DFT results

Within SOGGA, Sr<sub>3</sub>Hg<sub>2</sub>P<sub>4</sub> (C2/m) is found to have a unit cell volume (18 atoms) of 425.5 Å³.